Computed values

| Formula | Symmetry | System | Functional | PM-phase bandgap Eg in the DMFT calculation of optical spectra [eV] | R(5000 nm) from DMFT [%] | Flat-surface solar absorptivity calculated by DMFT [%] |
|---|---|---|---|---|---|---|
| LiCa2NiN2 | P-4m2 | double counting: following, bands: r2scan, kelvin: 600, wavelength: 5000 | r2SCAN+DMFT at 600 K with no U on the anions | 0.0 | 71 | 73 |